1. 2H-Ag, uniaxially strained by +2% along [1$\bar{1}$00]: CHGNet 0.3.0 (machine-learned potential) strain energy 1.114 meV/atom, uniaxial stress (tension positive) 1.034 GPa
2. KLuO2 (R-3m): PBE D$_{calc}$ 6.52 g/cm³, formation energy with respect to competing phases -147 meV/atom, cohesive energy (E$_{coh}$) 5.55 eV atom⁻¹